Simulation summary

## tetragonal CsRb₂AsO₄ (I4̄2m, tetragonal)
DFT (r2SCAN) results
cell volume (Z = 2): 353.0 Å³

## monoclinic Hf₃SSe₅ (Cm, monoclinic)
rev-vdW-DF2 results
unit-cell volume: 439.3 Å³
number of formula units Z: 2

## Fe3Ni (P4/mmm)
DFT (r2SCAN) results
unit cell volume (4 atoms): 46.20 Å³

## osbornite (titanium nitride)
MEAM (force field) results
volume of the conventional unit cell (Z = 4): 76.17 Å³

## orthorhombic MgSc₂TaS₆ (Imm2, orthorhombic)
r²SCAN+rVV10 results
unit-cell volume: 1699 Å³
number of atoms in the cell: 80

## Ti2NP (P63/mmc)
DFT (r2SCAN) results
volume of the conventional unit cell (Z = 2): 97.09 Å³

## orthorhombic CrVW₂O₈ (Cmmm, orthorhombic)
r²SCAN+U results
unit cell volume (24 atoms): 259.2 Å³
volume per atom: 10.80 Å³

## cubic V₄Ni₄GaSi₃ (P4̄3m, cubic)
MACE-MPA-0 (machine-learned potential) results
conventional cell volume: 165.4 Å³
number of atoms in the cell: 12
volume per atom: 13.79 Å³

## tetragonal HfAs (P4/nmm, tetragonal)
MS1 results
volume of the conventional unit cell (4 atoms): 76.88 Å³

## α-lanthanum dicarbide
DFT (r2SCAN) results
unit-cell volume: 102.7 Å³
number of atoms in the cell: 6
volume per atom: 17.11 Å³

## C14 Laves phase HfMn₂
DFT (PBEsol) results
volume of the conventional unit cell: 161.9 Å³
number of formula units Z: 4
volume per atom: 13.49 Å³

## monoclinic VMoWS₄ (Cm, monoclinic)
hybrid DFT (HSE06) results
remark: not the ground state
cell volume V: 231.8 Å³
number of atoms in the cell: 14